Q: What does HSE give for rhombohedral AlB$_3$Sb$_4$ (R3m, #160)?
A: The unit cell volume (hexagonal axes, Z = 3) is 490.2 Å³.

Task: estimate the GGA-PBEsol result for cubic BiHg$_3$ (Fm$\bar{3}$m, #225).
Answer: unit cell volume (Z = 4) 400.0 Å³ and volume per atom 25.00 Å³

Q: What does r²SCAN give for monoclinic GaPt$_3$Ni$_8$ (Cm, #8)?
A: The unit cell volume (24 atoms) is 291.6 Å³.

Task: estimate the r2SCAN50 result for Cs2TeI6 (Fm-3m).
Answer: unit cell volume (Z = 4) 1623 Å³ and volume per atom 45.09 Å³

Q: What does HSE give for orthorhombic Mg$_{15}$CaO$_{16}$ (Pmma, #51)?
A: The unit cell volume is 612.5 Å³, the number of formula units Z is 2 and the volume per atom is 9.570 Å³.

Q: What does PBE+D3(BJ) give for monoclinic InSb$_2$S$_4$Cl (C2/m, #12)?
A: The unit cell volume (32 atoms) is 759.8 Å³ and the volume per atom is 23.74 Å³.

Q: What does DFT-LDA give for Ta2Sn2S7Se (P3m1)?
A: The unit cell volume is 243.5 Å³ and the number of formula units Z is 1.

Task: estimate the r²SCAN result for BeAl2C2 (P-4m2).
Answer: unit cell volume 51.30 Å³, number of formula units Z 1 and volume per atom 10.26 Å³

Task: estimate the r²SCAN result for hexagonal HgSr$_2$F$_6$ (P$\bar{6}$2m, #189).
Answer: unit cell volume (9 atoms) 124.8 Å³

Task: estimate the GGA-PBE result for trigonal Ga$_4$SrAs$_4$ (P$\bar{3}$m1, #164).
Answer: unit cell volume 221.8 Å³ and number of atoms in the cell 9

Task: estimate the HSE result for orthorhombic Cd$_2$SrO$_3$ (Immm, #71).
Answer: unit cell volume 179.6 Å³ and number of atoms in the cell 12

Q: What does r²SCAN give for orthorhombic TmHO (Pnma, #62)?
A: The unit cell volume (12 atoms) is 140.5 Å³ and the volume per atom is 11.71 Å³.

Task: estimate the r²SCAN result for tetragonal CuIrRu (P4/nmm, #129).
Answer: unit cell volume 78.96 Å³ and number of atoms in the cell 6

Q: What does SevenNet-0 (machine-learned potential) give for tetragonal Ag$_2$UGe$_2$ (I4/mmm, #139)?
A: The unit cell volume (10 atoms) is 201.5 Å³.

Q: What does GGA-PBEsol give for rhombohedral metaboric acid (HBO$_2$) (R3, #146)?
A: The unit cell volume (hexagonal axes, 36 atoms) is 259.6 Å³ and the volume per atom is 7.210 Å³.

Q: What does PET-MAD-S 1.6 (machine-learned potential) give for cubic CdZn$_3$F$_8$ (Pm$\bar{3}$m, #221)?
A: The unit cell volume (12 atoms) is 132.3 Å³ and the volume per atom is 11.02 Å³.

Task: estimate the r²SCAN result for cubic RuCoNb$_6$ (Pm$\bar{3}$, #200).
Answer: unit cell volume 133.4 Å³ and number of formula units Z 1

Q: What does PET-OMat-S (machine-learned potential) give for cubic Ti$_6$CSb$_2$ (Fm$\bar{3}$m, #225)?
A: The unit cell volume (36 atoms) is 587.8 Å³.

Q: What does r2SCAN+rVV10 give for trigonal Bi$_4$Sb$_2$Se$_9$ (P$\bar{3}$m1, #164)?
A: The unit cell volume is 426.0 Å³, the number of formula units Z is 1 and the volume per atom is 28.40 Å³.

Task: estimate the r²SCAN result for hexagonal PtMn$_3$Nb$_2$ (P6$_3$/mmc, #194).
Answer: unit cell volume (12 atoms) 164.6 Å³

Task: estimate the MACE-MPA-0 (machine-learned potential) result for tetragonal AgBSnO$_4$ (I$\bar{4}$, #82).
Answer: unit cell volume (14 atoms) 194.8 Å³

Q: What does PET-OMat-S (machine-learned potential) give for monoclinic NiPt$_3$SiGe$_3$ (Pm, #6)?
A: The unit cell volume (8 atoms) is 125.8 Å³.

Task: estimate the r2SCAN+D4 result for rhombohedral Se$_3$S$_3$Cl$_6$ (R3, #146).
Answer: unit cell volume (hexagonal axes) 1119 Å³ and number of atoms in the cell 36

Task: estimate the PET-OMat-S (machine-learned potential) result for 3R-copper gallium oxide.
Answer: unit cell volume (hexagonal axes, Z = 3) 136.6 Å³